Simulation summary

Compound  Symmetry  Case  Method  Remark  Result
Ca2RuIrO6  C2/m, #12  neutral ruthenium vacancy, Ru-rich regime  r2SCAN meta-GGA  -  unrelaxed formation energy 5.94 eV; change of net moment 6 μB
In4SnS8  R3m  holes  r2SCAN+SOC  The undoped crystal's own electrons and holes change the coefficient by 10 μV/K or more up to 10¹⁸ per cm³ at 600 K and up to 10¹⁹ at 900 K, and the second set's often at heavier doping and lower temperature too. Those values, of which some even have their sign reversed, hang on the gap, and on giving electrons and holes the same relaxation time. r2SCAN usually makes a gap too narrow. HSE06 gives these bands a gap of 1.26 eV  Seebeck coefficient at 300 K (doping 1e+18 per cm³) 738 μV/K; Seebeck coefficient at 300 K (doping 1e+19 per cm³) 539 μV/K; Seebeck coefficient at 300 K (doping 1e+20 per cm³) 340 μV/K; Seebeck coefficient at 300 K (doping 1e+21 per cm³) 140 μV/K
Na3TiP3O9N  P1, #1  -  r2SCAN+U  -  density 2.82 g/cm³
SrCa3Mg3  Cmmm, #65  -  r2SCAN meta-GGA  -  calculated band gap 0.00 eV
P-1 HfZrO4(001) [baddeleyite (001)] on I4/mmm Bi2O2Te(101)  -  -  r2SCAN+rVV10  -  shortest distance across 2.72 Å
TiRhPtAu  I-4m2  -  r2SCAN meta-GGA  -  permittivity at 633 nm (ε1) 11; permittivity at 633 nm (ε2) 32
NbZnAl2  I-4m2  -  r2SCAN meta-GGA  -  unscreened plasma energy of free electrons 4.25 eV; least unscreened plasma energy over polarisations 4.19 eV; lowest plasmon 17.11 eV; sunlight absorbed by an opaque piece 53 %; daylight through a 10 nm film 30 %; width of hyperbolic range 0.00 eV
CaIrO3-type magnesium metagermanate  -  (001) biaxial strain, ε = -0.5%  DFT (PBEsol)  -  mean electron effective mass 0.28 m_e
NiSn(PO4)2  P21/m, #11  -  r2SCAN+U  -  gap slope with pressure 24.9 meV/GPa; calculated gap slope with log volume -1.49 eV; calculated least direct gap slope with log volume -0.85 eV; log moment slope with log volume -0.03; hydrostatic bulk modulus 59.8 GPa
L12 VIr3(110)/cubic Cu3VS4(110)  -  -  r2SCAN+rVV10  this method failed a lab check: work of separation  work of separation 2.48 J/m²
Pb(OH)Cl  C2/m  Cl vacancy  r2SCAN+rVV10 with HSE06 band edges  -  zero phonon line (hole capture at charge 0) 2.86 eV; relaxation energy (hole capture at charge 0) 1.12 eV; mean phonon energy (hole capture at charge 0) 30 meV; classical barrier to nonradiative capture (hole capture at charge 0) 0.68 eV; emission peak if radiative (hole capture at charge 0) 1.74 eV; emission width at 300 K (hole capture at charge 0) 0.60 eV
C14H34N12O12S4  P-1  -  r2SCAN+rVV10  -  distance to the next valence band 0.00 eV
R-niobium(V) oxide  -  free carriers (electrons)  r2SCAN+SOC  -  highest power factor over relaxation time (300 K) 4.4 ×10¹⁰ W/(m K² s); highest power factor over relaxation time (600 K) 15 ×10¹⁰ W/(m K² s); highest power factor over relaxation time (900 K) 28 ×10¹⁰ W/(m K² s)
Mo(110) on Nb2C(0001) (anti-CdI2 structure)  -  -  r2SCAN+rVV10  -  work of separation 5.32 J/m²; work of adhesion (at most twice the metal's surface energy) 5.32 J/m²; contact angle 54.7 degrees; spacing 2.41 Å
Li2CuBi  F-43m, #216  -  r2SCAN meta-GGA  -  formation energy -0.33 eV/atom
Sn2SiGe3Se12  P1, #1  -  TPSSh  -  calculated band gap 1.95 eV
FeCuZn2  P4/mmm, #123  -  r2SCAN meta-GGA  -  nearest neighbours (Cu–Zn) 2.59 Å; nearest neighbours (Fe–Fe) 2.60 Å
YSc2In3Te6  C2/m  -  r2SCAN meta-GGA  -  density 5.588 g/cm³; mean distance to the nearest neighbour 3.068 Å; lattice constant a 7.444 Å; lattice constant b 12.88 Å; lattice constant c 8.367 Å; β of the conventional cell 107.2 °
Ba3IrO5  Immm, #71  -  r2SCAN meta-GGA  -  density 7.57 g/cm³; energy above competing phases 21 meV/atom; cohesive energy 5.32 eV/atom; states at Fermi level 0.24 per eV per atom
sulvanite-type Cu3VSe4(110)/cubic Si(100), coincidence cell 3  -  -  r2SCAN+rVV10  -  work of separation 1.09 J/m²; shortest distance across 2.21 Å; interface dipole -0.838 eV
Ni2Rh2IrPt2  C2/m, #12  -  r2SCAN meta-GGA  -  site moments (Ni) 1.00 μB; site moments (Rh) 0.62 μB; site moments (Ir) 0.64 μB; site moments (Pt) 0.22 μB
TaW2ReS8  Amm2, #38  -  HSE06+D3  -  calculated band gap 1.50 eV
sellaite (magnesium fluoride)  -  sulfur atom occupying a fluorine lattice site  HSE06 hybrid DFT  further charges may be stable  emission width at 300 K (hole capture at charge -1) 0.78 eV
SrAg2PuF8  Pmmm, #47  -  r2SCAN meta-GGA  -  nearest neighbours (Pu–F) 2.21 Å; nearest neighbours (Ag–F) 2.39 Å; nearest neighbours (Sr–F) 2.43 Å